Computed values

r2SCAN meta-GGA run on Hg4Pd5Ni (P4/mmm) finished: formation enthalpy = -0.16 eV atom⁻¹
r2SCAN meta-GGA run on AcCoIO6 (P312) finished: average partial charge on cobalt by Bader partitioning = 1.41 e, average partial charge on actinium by Bader partitioning = 2.44 e, average partial charge on iodine by Bader partitioning = 3.60 e, average partial charge on oxygen by Bader partitioning = -1.24 e
r2SCAN meta-GGA run on Al2Ge2O7 (C2/c), (110) surface, a half-occupied layer of Ge2O2 termination above O, from the bulk band edges finished: VBM depth below vacuum = 7.89 eV
HSE06 hybrid DFT run on HfCrKS4 (P2/m) finished: calculated smallest direct gap = 2.22 eV, calculated Eg^SOC = 2.19 eV
r2SCAN+rVV10 run on RuCe4At5 (C2/m) finished: electron m* (∥ b) = 1.5 m₀, conduction-band effective mass at 8° from the a axis = 7.3 m₀, electron effective mass in a direction tilted 8 degrees from the perpendicular to the ab plane = 12 m₀
r2SCAN meta-GGA run on Mo2Al4O9 (P-3c1), (01-12) surface finished: VBM depth below vacuum = 4.53 eV
r2SCAN meta-GGA run on Cu2PdNi (Pmmn) finished: mean atomic volume = 12.2 Å³ per atom
DFT (PBEsol) run on calcium metaniobate (C2/m) finished: static relative permittivity = 16.1; vs measured: CaNb2O6 (Pbcn): static permittivity = 22.8 (298 K, component 11, at 5-500 kHz)
r2SCAN meta-GGA run on Al5Ge (Cmmm), (151) surface finished: γ_surf = 0.81 J/m2
revTPSS run on SrNi3Si2 (P6/mmm) finished: formation enthalpy = -0.51 eV atom⁻¹
r2SCAN meta-GGA run on lanthanum digermanide (Cmmm) finished: shortest Ge–Ge distance = 2.51 Å, closest La–Ge contact distance = 3.26 Å
r2SCAN+rVV10+SOC run on PdAu3 (Pmm2) finished: mean atomic volume = 16.5 Å³ per atom
HSE06 hybrid DFT run on Li4IBrCl2 (Pmn21) finished: calculated band gap = 5.87 eV
r2SCAN shifted to the HSE06 gap run on Ca7H12I2 (P-6) finished: refractive index n (λ → ∞) = 2.07, ε_inf = 4.27, refractive index at 589 nm = 2.15, Δn (long-wavelength limit) = 0.024, refractive-index anisotropy at 589 nm = 0.035, Abbe number = 19
r2SCAN+rVV10 run on Y2CeS5 (Cmcm) finished: closest Ce–S contact distance = 2.62 Å, closest Y–S contact distance = 2.65 Å
r2SCAN meta-GGA run on AlZnAsSe (R3m) finished: theoretical density = 4.49 g/cm³, decomposition energy (negative if stable) = 1 meV atom⁻¹, E_coh per atom = 3.35 eV atom⁻¹
r2SCAN+rVV10 and r2SCAN run on Cu2InAlTe4 (I-42m) finished: vibrational frequency with the highest IR intensity = 289 1/cm, IR intensity of the most intense mode = 530 km/mol, sum of IR intensities = 1149 km/mol, highest infrared-active longitudinal optical mode frequency = 339 1/cm
r2SCAN meta-GGA run on Cu2Pd3Mn2 (C2/m) finished: rigidity modulus = 52.4 GPa, E-modulus = 141 GPa, transverse contraction ratio = 0.34, theoretical density = 9.48 g/cm³, K = 148 GPa, AU = 1.4
r2SCAN meta-GGA run on GaInZn2La2 (P3m1) finished: average atomic basin volume of lanthanum from Bader analysis = 24.0 Å3, average atomic basin volume of zinc from Bader analysis = 21.8 Å3, average atomic basin volume of indium from Bader analysis = 29.5 Å3, average atomic basin volume of gallium from Bader analysis = 25.9 Å3
r2SCAN meta-GGA run on PdCuF5 (Immm) finished: magnetic moment per atom = 0.00 μB per atom
r2SCAN+rVV10 run on MgAg2SiTe4 (I-42m) finished: effective mass of electrons in the (001) plane = 0.18 m₀, electron effective mass along [001] = 0.21 m₀
r2SCAN shifted to the HSE06 gap run on Sc2Pt2O7 (Fd-3m) finished: E_onset (direct absorption, α = 10/μm) = 4.70 eV, direct absorption coefficient at 589 nm = 0.00 per μm, theoretical maximum power conversion efficiency of a 0.5 μm thick solar cell from direct absorption = 0.0 %
r2SCAN meta-GGA run on FeCr (Cmme) finished: bare plasma frequency ωpl = 4.58 eV, vF,rms = 3.66 ×10⁵ m/s, bulk resistivity × electron mean free path = 9.37 ×10⁻¹⁶ Ω m², ωp,min = 1.80 eV, largest principal plasma frequency = 5.57 eV, electrical resistivity times electron mean free path (ρ·λ) for transport along the best axis = 6.51 ×10⁻¹⁶ Ω m²
HSE06 hybrid DFT run on SnBeP2 (I-42d) finished: calculated smallest direct gap = 1.73 eV
r2SCAN meta-GGA run on CuPd2Ni2 (Cmmm) finished: formation enthalpy = 0.06 eV atom⁻¹
r2SCAN meta-GGA run on Sn6Ir4Zr (I-42m), (001) surface, slab thickness = 9.6 Å finished: calculated band gap = 0.00 eV
r2SCAN meta-GGA run on Ti2Hf2C3 (C2/m) finished: second-order elastic constant C44 = 159 GPa, second-order elastic constant C55 = 128 GPa, second-order elastic constant C66 = 170 GPa, second-order elastic constant C15 = 24.0 GPa, second-order elastic constant C25 = -6.5 GPa, second-order elastic constant C35 = 2.8 GPa
r2SCAN meta-GGA run on Co9YSi2 (I41/amd) finished: rigidity modulus = 60.5 GPa, E-modulus = 162 GPa, transverse contraction ratio = 0.34, theoretical density = 7.65 g/cm³, K = 158 GPa, AU = 0.40
r2SCAN+U shifted to the HSE06 gap run on Li4MgNi3O8 (P2/c) finished: calculated optical absorption onset relative to Eg = 0.37 eV, E_onset (direct absorption, α = 10/μm) = 2.34 eV, direct absorption coefficient at 589 nm = 0.21 per μm, theoretical maximum power conversion efficiency of a 0.5 μm thick solar cell from direct absorption = 16.0 %
HSE06 hybrid DFT run on OsLi2Cl6 (R-3), freestanding sheet, 1 ML finished: magnetic moment per atom = 0.22 μB per atom
PET-OMAD-S (machine-learned potential) run on ordered La3Sn0.5Ge0.5 (P4/mmm), V_Ge⁰ center, 32-atom supercell, elemental reference states finished: formation energy E_f = 2.56 eV
r2SCAN meta-GGA run on PuSr3O6 (R-3) finished: NV (300 K) = 5.4e+20 cm^-3, energy separation to the next valence band of the same spin = 0.01 eV, energy offset to the valence-band maximum of the other spin channel = 1.35 eV